Computed values

Q: What does r2SCAN meta-GGA give for Li2IrPd (space group Pmm2, no. 25)?
A: The net magnetic moment μ is 0.00 Bohr magnetons per atom.

Task: estimate the r2SCAN meta-GGA result for Cs2BaTe2 (space group C2/c, no. 15).
Answer: net magnetic moment μ 0.00 Bohr magnetons per atom

Q: What does DFT-LDA give for Mn6GaCuN2 (space group Fm-3m) (remark: doubtful)?
A: The net magnetic moment μ is 0.45 Bohr magnetons per atom.

Q: What does GGA-PBE give for K2BaGeS4 (space group Cc)?
A: The net magnetic moment μ is 0.00 Bohr magnetons per atom.

Q: What does r2SCAN meta-GGA give for Sc4Sn3O12 (space group P-1, no. 2)?
A: The net magnetic moment μ is 0.00 Bohr magnetons per atom.

Task: estimate the r2SCAN+rVV10 result for KLi6I7 (space group Cmc2_1, no. 36).
Answer: net magnetic moment μ 0.00 Bohr magnetons per atom

Task: estimate the r2SCAN+rVV10 result for In2Te3Se2 (space group C2/m, no. 12).
Answer: net magnetic moment μ 0.00 Bohr magnetons per atom

Task: estimate the r2SCAN meta-GGA result for silver indium sulfide (AgInS2) (space group R-3m, no. 166).
Answer: net magnetic moment μ 0.00 Bohr magnetons per atom

Task: estimate the r2SCAN+D4 result for TiGeTeSe2 (space group Pnma).
Answer: net magnetic moment μ 0.00 Bohr magnetons per atom

Q: What does GGA-PBE give for nickel monoboride (NiB) (space group Fm-3m, no. 225)?
A: The net magnetic moment μ is 0.00 Bohr magnetons per atom.

Task: estimate the r2SCAN+rVV10 result for CaY2Ge2Te2 (space group R-3m, no. 166).
Answer: net magnetic moment μ 0.00 Bohr magnetons per atom

Task: estimate the r2SCAN+U result for NaTiF3 (space group Fddd, no. 70).
Answer: net magnetic moment μ 0.00 Bohr magnetons per atom

Q: What does r2SCAN meta-GGA give for Li4PCl (space group I4_1/a, no. 88)?
A: The net magnetic moment μ is 0.00 Bohr magnetons per atom.

Task: estimate the r2SCAN+U result for NiPdO(PO4) (space group C2/c, no. 15).
Answer: net magnetic moment μ 0.00 Bohr magnetons per atom

Q: What does WC give for CoNi3 (0001) (space group P6_3/mmc, no. 194) (d_slab = 6.0 Å)?
A: The net magnetic moment μ is 0.99 Bohr magnetons per atom.

Task: estimate the GGA-PBE result for ammonium chloride (NH4Cl) (space group P4/nmm, no. 129).
Answer: net magnetic moment μ 0.00 Bohr magnetons per atom

Q: What does r2SCAN meta-GGA give for Sc2FeIr4SiB2 (space group P4/mbm)?
A: The net magnetic moment μ is 0.00 Bohr magnetons per atom.

Q: What does r2SCAN+U give for CoAsO4 (space group P312, no. 149) (remark: the magnetic order is undecided)?
A: The net magnetic moment μ is 0.00 Bohr magnetons per atom.

Task: estimate the GGA-PBEsol result for YMgAl (space group P-62m).
Answer: net magnetic moment μ 0.00 Bohr magnetons per atom

Task: estimate the HSE06 hybrid DFT result for KAl2(BO3)2F (space group R32, no. 155).
Answer: net magnetic moment μ 0.00 Bohr magnetons per atom

Task: estimate the HSE06 hybrid DFT result for La4(BH4)2(BO3)3(OH) (space group C2, no. 5).
Answer: net magnetic moment μ 0.00 Bohr magnetons per atom

Q: What does r2SCAN+rVV10 give for LiBaBi (space group P-6m2, no. 187)?
A: The net magnetic moment μ is 0.00 Bohr magnetons per atom.

Q: What does r2SCAN+rVV10 give for Mg2AlSbN4 (space group Pc, no. 7)?
A: The net magnetic moment μ is 0.00 Bohr magnetons per atom.

Task: estimate the r2SCAN meta-GGA result for SrIrGe3 (space group I4mm, no. 107).
Answer: net magnetic moment μ 0.00 Bohr magnetons per atom

Task: estimate the r2SCAN+rVV10 result for IrSeBr (space group P6_3mc, no. 186).
Answer: net magnetic moment μ 0.00 Bohr magnetons per atom

Q: What does r2SCAN meta-GGA give for Nb3Re (space group Fm-3m, no. 225)?
A: The net magnetic moment μ is 0.00 Bohr magnetons per atom.

Task: estimate the r2SCAN meta-GGA result for RhPb2 (space group I4/mcm, no. 140).
Answer: net magnetic moment μ 0.00 Bohr magnetons per atom

Task: estimate the GGA-PBEsol result for Pd5SnS (space group P4/mmm, no. 123).
Answer: net magnetic moment μ 0.00 Bohr magnetons per atom

Task: estimate the r2SCAN meta-GGA result for LiLuHg6 (space group P-6m2).
Answer: net magnetic moment μ 0.00 Bohr magnetons per atom

Task: estimate the GGA-PBE result for Li8LaAl4 (space group I4/mmm, no. 139).
Answer: net magnetic moment μ 0.00 Bohr magnetons per atom

Q: What does r2SCAN+rVV10 give for LuAlCl6 (space group R3, no. 146)?
A: The net magnetic moment μ is 0.00 Bohr magnetons per atom.

Task: estimate the r2SCAN meta-GGA result for RhZn2 (space group Cmcm, no. 63).
Answer: net magnetic moment μ 0.00 Bohr magnetons per atom